Simulation summary

Calculations on CoCr3Cl12 in C2/m with r2SCAN+U+rVV10 yield a cell volume of 1396 Å³, a number of atoms in the cell of 64 and a volume per atom of 21.81 Å³.
Calculations on TaNiPt in I4mm with r2SCAN yield a cell volume (6 atoms) of 87.60 Å³.
With PBEsol, we obtain for fcc Al a cell volume (4 atoms) of 64.68 Å³.
Calculations on CuGeO₃ in #10 with r2SCAN yield a cell volume of 98.40 Å³ and a number of atoms in the cell of 10.